- thortveitite-type Mn$_2$P$_2$O$_7$ in C2/m, No. 12: HSE06 (remark: not the ground state) calculated widest gap near the Fermi level 4.615 eV, calculated gap between filled and empty levels 4.615 eV, largest spin moment on one atom 4.443 μB
- Sc$_3$P$_2$Se in P$\bar{3}$m1, No. 164: r²SCAN elastic constant (C11) 185 GPa, elastic constant (C12) 48.9 GPa, elastic constant (C13) 57.9 GPa, elastic constant (C33) 170 GPa, elastic constant (C44) 77.7 GPa, elastic constant (C14) 16.1 GPa
- (C$_4$H$_8$N$_{10}$)Cl$_2$·2H$_2$O in P$\bar{1}$, No. 2: r²SCAN+rVV10 energy above hull 252 meV/atom, cohesive energy 4.11 eV/atom, density 1.74 g/cm³
- TlPaI$_6$ in C2/m, No. 12: r²SCAN+rVV10 electron density of states mass 31 m_e, effective density of conduction states at 300 K 4.3e+21 per cm³, distance to the next conduction band 0.08 eV, hole mass 1.1 m_e, hole mass within layers 0.90 m_e, hole density of states mass 1.8 m_e